r2SCAN meta-GGA gives Cu2Cr3TaS8 (R-3m) (remark: has imaginary modes) a most imaginary phonon frequency of -40 cm-1.
r2SCAN+rVV10 predicts that Ag2TeSe2S (Cmc21) (remark: has imaginary modes) has a most imaginary phonon frequency of -27 cm-1, a phonon cutoff frequency of 328 cm-1 and a maximum longitudinal phonon frequency at the Gamma point of 328 cm-1.